DFT results

DD-RSH-CAM gives a Va_O center in orthorhombic lanthanum tantalate (site 4a at 0 0.09 0.58) (remark: further charges may be stable; The perfect crystal gains by a distortion that a defect or a carrier set off in the larger supercell, so it is probably unstable at 0 K, and these numbers are for the undistorted form) a (+1/+2) CTL above the VBM of 4.82 eV, a (+1/+2) CTL below the CBM of 1.32 eV, a (0/+1) CTL above the VBM of 4.94 eV and a (0/+1) CTL below the CBM of 1.20 eV.
HSE06 predicts that Cr on Ti's site in TiGeO4 (space group P21/c) has a (0/+1) CTL above the VBM of 0.30 eV, a (0/+1) CTL below the CBM of 2.92 eV, a (-1/0) CTL above the VBM of 1.14 eV and a (-1/0) CTL below the CBM of 2.08 eV.
HSE06 predicts that a Ge_Ga center in cubic TaPtGa (space group #216) (remark: further charges may be stable) has a (0/+1) CTL above the VBM of 1.63 eV and a (0/+1) CTL below the CBM of 0.00 eV.
DD-RSH-CAM predicts that interstitial Ag in MgO (space group Fm-3m) (remark: further charges may be stable) has a (+2/+3) CTL above the VBM of 1.29 eV, a (+2/+3) CTL below the CBM of 7.28 eV, a (+1/+2) CTL above the VBM of 1.96 eV, a (+1/+2) CTL below the CBM of 6.61 eV, a (0/+1) CTL above the VBM of 7.05 eV and a (0/+1) CTL below the CBM of 1.52 eV.
r2SCAN+rVV10 with HSE06 band edges predicts that a N_Se center in orthorhombic InAsSe3 (space group #36) (site 4a at 0 0.42 0.32) has a (-1/0) CTL above the VBM of 0.01 eV and a (-1/0) CTL below the CBM of 1.21 eV.
HSE06 gives a F_Te center in tetragonal CdBeTe2 (space group #122) a (-1/+1) CTL above the VBM of 1.29 eV, a (-1/+1) CTL below the CBM of 1.45 eV, a (-3/-1) CTL above the VBM of 2.62 eV and a (-3/-1) CTL below the CBM of 0.12 eV.
DD-RSH-CAM gives a Te_Zn center in tetragonal ordered ZnTe0.5Se0.5 (space group #122) a (+1/+2) CTL above the VBM of 0.44 eV, a (+1/+2) CTL below the CBM of 2.36 eV, a (0/+1) CTL above the VBM of 0.91 eV, a (0/+1) CTL below the CBM of 1.89 eV, a (-1/0) CTL above the VBM of 1.88 eV and a (-1/0) CTL below the CBM of 0.92 eV.
HSE06 predicts that a Ca_i center in monoclinic CaZn3O4 (space group #8) (remark: further charges may be stable) has a (+1/+2) CTL above the VBM of 2.85 eV, a (+1/+2) CTL below the CBM of 0.17 eV, a (0/+1) CTL above the VBM of 2.98 eV and a (0/+1) CTL below the CBM of 0.04 eV.
r2SCAN with HSE06 band edges predicts that a F_i center in orthorhombic Mg5(BO3)3F (space group #62) has a (0/+1) CTL above the VBM of 0.34 eV, a (0/+1) CTL below the CBM of 6.93 eV, a (-1/0) CTL above the VBM of 2.00 eV and a (-1/0) CTL below the CBM of 5.26 eV.
r2SCAN with HSE06 band edges predicts that Hf on Li's site in ferroelectric LiTaO3 (space group R3c) (remark: further charges may be stable) has a (+2/+3) CTL above the VBM of 4.86 eV and a (+2/+3) CTL below the CBM of 0.52 eV.
r2SCAN with HSE06 band edges gives a Va_Ca center in monoclinic Ca5ZnO6 (space group #12) (site 2a at 0 0 0) (remark: further charges may be stable) a (-2/-1) CTL above the VBM of 1.12 eV and a (-2/-1) CTL below the CBM of 4.02 eV.
HSE06 gives a H_i center in trigonal DyAl3Cl12 (space group #151) (remark: 4f levels left out) a (-1/+1) CTL above the VBM of 2.94 eV and a (-1/+1) CTL below the CBM of 2.77 eV.
r2SCAN with HSE06 band edges predicts that a Zr_Y center in monoclinic YAl7N8 (space group #8) (remark: further charges may be stable) has a (0/+1) CTL above the VBM of 4.06 eV and a (0/+1) CTL below the CBM of 0.47 eV.
HSE06 gives a P_Si center in orthorhombic ordered Ba1.5Ca0.5Si (space group #72) (remark: further charges may be stable) a (0/+1) CTL above the VBM of 0.34 eV and a (0/+1) CTL below the CBM of 0.00 eV.
HSE06 predicts that an Al_i center in amorphous TiO2 (mean over sites) (remark: this method failed its lab check; a learned potential made the glass; the carrier often lies away from the defect) has a (+2/+3) CTL above the VBM of 3.36 eV, a (+2/+3) CTL below the CBM of 0.88 eV, a (+1/+2) CTL above the VBM of 3.54 eV and a (+1/+2) CTL below the CBM of 0.70 eV.
HSE06 predicts that Si on Ga's site in stannite CuZn2GaSe4 (space group I-42m) has a (0/+1) CTL above the VBM of 1.78 eV and a (0/+1) CTL below the CBM of 0.02 eV.
HSE06 predicts that a Va_Ag center in monoclinic ordered AgInSe1.5S0.5 (space group #5) has a (-1/0) CTL above the VBM of 0.04 eV and a (-1/0) CTL below the CBM of 1.12 eV.
r2SCAN with HSE06 band edges predicts that a Pm_Ca center in weberite-type calcium pyroantimonate (site 4c at 0.25 0.25 0.25) (remark: 4f levels left out) has a (0/+1) CTL above the VBM of 3.76 eV and a (0/+1) CTL below the CBM of 0.02 eV.
PBE0 predicts that the Al_Hf–Sr_Hf pair in monoclinic hafnium oxide (remark: the host may rearrange around Al_Hf–Sr_Hf(0); the host may rearrange around Al_Hf–Sr_Hf(-1)) has a (-1/0) CTL above the VBM of 1.02 eV.
r2SCAN+rVV10 with HSE06 band edges predicts that a Li_Zn center in defect chalcopyrite zinc aluminum telluride has a (-1/0) CTL above the VBM of 0.09 eV and a (-1/0) CTL below the CBM of 2.35 eV.
r2SCAN+rVV10 with HSE06 band edges gives a Ba_Rb center in monoclinic Rb2YScTe4 (space group #10) (site 1e at 0.5 0.5 0) a (0/+1) CTL above the VBM of 1.70 eV and a (0/+1) CTL below the CBM of 0.06 eV.
HSE06 predicts that a Va_Ga center in orthorhombic CdGaON (space group #29) has a (+1/+3) CTL above the VBM of 1.17 eV, a (+1/+3) CTL below the CBM of 0.49 eV, a (0/+1) CTL above the VBM of 1.63 eV and a (0/+1) CTL below the CBM of 0.02 eV.
r2SCAN with HSE06 band edges predicts that a H_i center in orthorhombic In2AlN3 (space group #36) has a (0/+1) CTL above the VBM of 2.04 eV and a (0/+1) CTL below the CBM of 0.02 eV.
HSE06 gives Pm on Ag's site in AgInTeSe (space group Cc) (remark: further charges may be stable; 4f levels left out) a (+1/+2) CTL above the VBM of 0.88 eV, a (+1/+2) CTL below the CBM of 0.04 eV, a (0/+1) CTL above the VBM of 0.91 eV and a (0/+1) CTL below the CBM of 0.01 eV.